{"formula": "NdOPZn", "sg": "R-3m, rhombohedral", "xc": "r²SCAN+SOC", "undoped conductivity over relaxation time (a, 900 K) [×10¹⁸ per Ω m s]": 0.0023, "undoped conductivity over relaxation time (c, 900 K) [×10¹⁸ per Ω m s]": 0.00039}
{"formula": "HfIn3Se8Y3", "sg": "R-3m, rhombohedral", "xc": "HSE06+SOC", "undoped Seebeck coefficient (300 K) [μV/K]": 417, "undoped Seebeck coefficient (600 K) [μV/K]": 231, "undoped Seebeck coefficient (900 K) [μV/K]": 172}
{"formula": "KZn13", "sg": "Fm-3c", "xc": "r2SCAN meta-GGA", "reflectance (450 nm) [%]": 69, "reflectance (550 nm) [%]": 69, "reflectance (633 nm) [%]": 71, "reflectance (650 nm) [%]": 72}
{"formula": "In4S3", "sg": "Pnnm, orthorhombic", "xc": "r²SCAN+rVV10 and r²SCAN", "electron Frohlich coupling": 0.606, "electron polaron binding [meV]": 14, "electron polaron mass [m_e]": 0.19, "hole Frohlich coupling": 1.02, "hole polaron binding [meV]": 23, "hole polaron mass [m_e]": 0.46}
{"formula": "NiAlCu2", "sg": "I-4m2", "xc": "r2SCAN meta-GGA", "formation energy [eV/atom]": -0.28}
{"formula": "Cu8KSi8Tb3", "sg": "P4/mmm, tetragonal", "xc": "r2SCAN meta-GGA", "density [g/cm³]": 6.49, "energy above competing phases [meV/atom]": 56, "states at Fermi level [per eV per atom]": 0.30}
{"formula": "Ag3GaIn4Sr2", "sg": "P-4m2, tetragonal", "xc": "r2SCAN meta-GGA", "resistivity times mean free path along worst axis [×10⁻¹⁶ Ω m²]": 26.0}
{"formula": "NbS4Te2W2", "sg": "Cm, monoclinic", "case": "ultrathin sheet, number of layers: 1", "xc": "rVV10", "cleavage energy [J/m2]": 0.49}
{"formula": "CuHfNi", "sg": "I4mm, tetragonal", "xc": "r2SCAN meta-GGA", "width of hyperbolic range [eV]": 0.00, "mean interband ε2 from 800 to 2500 nm": 13}
{"formula": "C3HfNb2", "sg": "Immm, orthorhombic", "case": "dilute-limit Cu incorporation", "xc": "r2SCAN meta-GGA", "heat of solution of Cu [eV]": 2.83, "heat of solution of Cu at saturation [eV]": 2.83, "change of volume by one atom of Cu [Å³]": 8.6, "excess of the heat at saturation over that from the element [eV]": 0.00}
{"formula": "Cd3MgTe4", "sg": "Amm2, orthorhombic", "xc": "HSEsol", "calculated band gap [eV]": 1.83}
{"formula": "half-Heusler CoSbTi", "case": "point defect O_Sb", "xc": "r²SCAN with HSE06 band edges", "zero phonon line (hole capture at charge -2) [eV]": 0.95, "relaxation energy (hole capture at charge -2) [eV]": 0.17, "mean phonon energy (hole capture at charge -2) [meV]": 24, "lower bound on the Huang Rhys factor (hole capture at charge -2)": 6.9, "classical barrier to nonradiative capture (hole capture at charge -2) [eV]": 0.91, "emission peak if radiative (hole capture at charge -2) [eV]": 0.78}
{"formula": "Ag2SiO3", "sg": "P212121", "case": "Cr on Ag's site, site 4a at 0.1 0.13 0.62", "xc": "r²SCAN with HSE06 band edges", "remark": "further charges may be stable", "zero phonon line (hole capture at charge +1) [eV]": 1.04, "classical barrier to nonradiative capture (hole capture at charge +1) [eV]": 0.03}
{"formula": "TaNi3Al2", "sg": "P4/mmm", "xc": "r2SCAN meta-GGA", "elastic constant (C11) [GPa]": 234, "elastic constant (C12) [GPa]": 186, "elastic constant (C13) [GPa]": 162, "elastic constant (C33) [GPa]": 265, "elastic constant (C44) [GPa]": 131, "elastic constant (C66) [GPa]": 106}
{"formula": "FrNaSO4", "sg": "P21/m", "xc": "r²SCAN shifted to the HSE06 gap", "onset of direct absorption at 1 per μm [eV]": 7.69, "calculated onset above band gap [eV]": 1.33, "onset of direct absorption at 10 per μm [eV]": 8.32, "direct absorption at 589 nm [per μm]": 0.00, "efficiency of an ideal solar cell 0.5 μm thick by direct absorption [%]": 0.0}
{"formula": "Si", "case": "nearest-neighbor Au_Si–F_i pair", "xc": "HSE06 hybrid DFT", "binding energy (positive if they attract) (Au_Si(+1) + F_i(+1) → Au_Si–F_i(+2)) [eV]": 0.53, "binding energy (positive if they attract) (Au_Si(0) + F_i(+1) → Au_Si–F_i(+1)) [eV]": 0.57, "binding energy (positive if they attract) (Au_Si(-1) + F_i(+1) → Au_Si–F_i(0)) [eV]": 0.85, "binding energy (positive if they attract) (Au_Si(0) + F_i(-1) → Au_Si–F_i(-1)) [eV]": 0.88}
{"formula": "Cu2HgS4Sn", "sg": "Pmn2_1, orthorhombic", "case": "valence-band holes", "xc": "r²SCAN+SOC", "remark": "The undoped crystal's own electrons and holes change the coefficient by 10 μV/K or more up to 10¹⁹ per cm³ at 300 K, up to 10²⁰ at 600 K and up to 10²⁰ at 900 K, and the second set's often at heavier doping and lower temperature too. Those values, of which some even have their sign reversed, hang on the gap, and on giving electrons and holes the same relaxation time. r2SCAN usually makes a gap too narrow. HSE06 gives these bands a gap of 0.74 eV", "highest power factor over relaxation time (with a coefficient of at least 100 microvolt per K, 300 K) [×10¹⁰ W/(m K² s)]": 9.6}
{"formula": "HfPd2Te6", "sg": "R-3, rhombohedral", "xc": "GGA-PBEsol", "bulk modulus [GPa]": 43}
{"formula": "MgAu6Zn", "sg": "P4/mmm", "xc": "r2SCAN meta-GGA", "shear modulus [GPa]": 21.8, "Young's modulus [GPa]": 62.2, "Poisson ratio": 0.42, "density [g/cm³]": 15.5, "hydrostatic bulk modulus [GPa]": 136, "universal anisotropy index": 0.69}
{"formula": "Fe2CoPt5", "sg": "Pbam", "xc": "r2SCAN meta-GGA", "largest atomic moment [μB]": 3.47, "magnetisation [T]": 1.10, "size of the spin polarisation at Fermi level [%]": 16, "lead of parallel spins over the best other order [meV per magnetic atom]": 12}
{"formula": "MnRhTe", "sg": "F-43m", "xc": "HSE06 hybrid DFT", "lowest optical phonon at the zone centre (negative if imaginary) [cm⁻¹]": 166.1}
{"formula": "CuLa4Pt3", "sg": "Pm, monoclinic", "xc": "r2SCAN meta-GGA", "interband ε2 (0.5 eV)": 63, "interband ε2 (0.75 eV)": 49, "interband ε2 (1 eV)": 34, "interband ε2 (1.25 eV)": 26, "interband ε2 (1.5 eV)": 18, "interband ε2 (2 eV)": 13}
{"formula": "Mg4In", "sg": "Imma", "xc": "r2SCAN meta-GGA", "volume [Å³/atom]": 22.5}
{"formula": "InPd2SbTi2", "sg": "Fdd2, orthorhombic", "case": "neutral point defect V_Ti, 24 atoms/cell", "xc": "GGA-PBEsol", "remark": "doubtful", "net spin moment of the cell [μB]": 0.198, "largest spin moment on one atom [μB]": 0.026}
{"formula": "CdSbTl", "sg": "Pnma, orthorhombic", "xc": "r²SCAN+rVV10", "colour CIELAB (L*)": 82, "colour CIELAB (a*)": -1, "colour CIELAB (b*)": -2, "colour CIELAB (C*)": 2}
{"formula": "Ba2F4O3W", "sg": "Cc, monoclinic", "xc": "r2SCAN meta-GGA", "remark": "signs depend on the cell's orientation", "Pockels coefficient (r33) [pm/V]": 7.08, "Pockels coefficient (r23) [pm/V]": 4.52, "Pockels coefficient (r31) [pm/V]": -3.56, "Pockels coefficient (r21) [pm/V]": -3.13, "Pockels coefficient (r53) [pm/V]": -2.00, "Pockels coefficient (r42) [pm/V]": 1.94}
{"formula": "HfO4Zr", "sg": "P2_1, monoclinic", "case": "point defect B_Zr", "xc": "r²SCAN with HSE06 band edges", "transition level above valence band (+3/+2) [eV]": 1.05, "transition level below conduction band (+3/+2) [eV]": 4.66}
{"formula": "BiPRh", "sg": "P2_1/c, monoclinic", "xc": "r2SCAN meta-GGA", "field gradient Vzz (Rh) [×10²¹ V/m²]": -4.41, "field gradient's asymmetry (Rh)": 0.89, "field gradient Vzz (Bi) [×10²¹ V/m²]": 19.2, "field gradient's asymmetry (Bi)": 0.97, "quadrupole coupling size (Bi) [MHz]": 196, "highest NQR line (Bi) [MHz]": 29.9}
{"formula": "Sc3Ru2PtGa3", "sg": "P-62m", "xc": "r2SCAN meta-GGA", "unscreened plasma energy of free electrons [eV]": 3.64, "least unscreened plasma energy over polarisations [eV]": 2.77, "lowest plasmon [eV]": 12.68, "sunlight absorbed by an opaque piece [%]": 40, "daylight through a 10 nm film [%]": 24, "width of hyperbolic range [eV]": 0.00}
{"formula": "Cr2F8MnZn", "sg": "C2/m, monoclinic", "xc": "r²SCAN+U", "rms displacement along one axis at 0 K (Zn) [Å]": 0.044, "rms displacement along one axis at 0 K (Mn) [Å]": 0.046, "rms displacement along one axis at 0 K (Cr) [Å]": 0.044, "rms displacement along one axis at 0 K (F) [Å]": 0.067}
{"formula": "La2Rh2Zn", "sg": "C2/c, monoclinic", "xc": "r2SCAN meta-GGA", "interband ε2 (3 eV)": 17, "interband ε2 (5 eV)": 7.6}
{"formula": "C16H11NO2", "sg": "P-1, triclinic", "xc": "r²SCAN+rVV10", "formation energy [eV/atom]": -0.07}